Compound; Space group; Case; Functional; Remark; Result
RbKV2Cl8; R-3; -; r2SCAN+U+rVV10; -; "energy above the convex hull 90 meV/atom; density 2.39 g/cm³"
hexagonal CsVCl3; -; (11-20) facet, 14.4-Å-thick slab; HSEsol; not the ground state; theoretical electronic band gap 2.7 eV
MgZnSSe; Pm; under biaxial strain of -0.8% in the (001) plane; GW (G0W0@r2SCAN); -; theoretical minimum direct band gap 3.639 eV
Cmcm Ta3N5(110) on P3121 GeO2(10-10); -; -; r2SCAN+rVV10; -; smallest cross-interface atomic separation 1.83 Å